Calculated properties

Calculations on BeAlSiO3N [Pca21] with r2SCAN yield a net moment of 0.00 μB per atom.
Calculations on Li2BeGeO4 [I-4] with r2SCAN yield a net moment of 0.00 μB per atom.
With optB86b-vdW, we obtain for TiCu$_{7}$ [Fm$\bar{3}$m] a net moment of 0.08 μB per atom.
With r2SCAN, we obtain for NdCd$_{6}$ [I4/mmm] (remark: 4f moments left out) a net moment of 0.00 μB per atom.
Calculations on Rh2FeAl [P4/mmm] with HSE06 yield a net moment of 1.13 μB per atom.
With r2SCAN+U, we obtain for NiPt(BO3)2 [R-3] a net moment of 0.20 μB per atom.
With r2SCAN, we obtain for Zn4CO [P1] a net moment of 0.00 μB per atom.
Calculations on TiMnCo$_{4}$Zn$_{2}$ [P4/mmm] with PBEsol yield a net moment of 0.41 μB per atom.
With HSE06+D3, we obtain for Y$_{2}$TeS$_{2}$ [Immm] a net moment of 0.00 μB per atom.
With r2SCAN+U, we obtain for CoNpF$_{6}$ [R$\bar{3}$m] a net moment of 0.75 μB per atom.
With r2SCAN+U, we obtain for RbK2PuF6 [No. 14] a net moment of 0.50 μB per atom.
Calculations on SnReS$_{4}$ [C2/m] (at 4 GPa) with r2SCAN+rVV10 yield a net moment of 0.14 μB per atom.
With r2SCAN+rVV10, we obtain for dicesium telluride [Fm$\bar{3}$m] a net moment of 0.00 μB per atom.
With r2SCAN, we obtain for ErPt2Si2 [I4/mmm] (remark: 4f moments left out) a net moment of 0.00 μB per atom.
Calculations on TlNpO$_{3}$ [P4/mbm] with r2SCAN yield a net moment of 0.40 μB per atom.
With r2SCAN+rVV10, we obtain for Pb2US4Br [No. 12] a net moment of 0.00 μB per atom.